DFT results

| Compound | Space group | Theory | Result |
|---|---|---|---|
| ZrVNb2N4 | P3m1 | rVV10 | unit-cell volume (Z = 1) 87.55 Å³; volume per atom 10.94 Å³ |
| Zn<sub>2</sub>MgTe<sub>3</sub> | Cm | PBEsol | unit-cell volume 712.1 Å³; number of atoms in the cell 24 |
| Ga<sub>4</sub>Ir<sub>2</sub>ScEr | Amm2 | r²SCAN | unit-cell volume (Z = 2) 276.5 Å³ |
| GaInTe<sub>2</sub> | P2<sub>1</sub>/c | r2SCAN+rVV10 | unit-cell volume 528.5 Å³; number of formula units Z 4 |